We ran GGA-PBEsol on GaBP₂ in No. 156 (+2% (0001) biaxial strain) and found that its perpendicular strain ε⊥ along the (0001) normal is -0.519 %.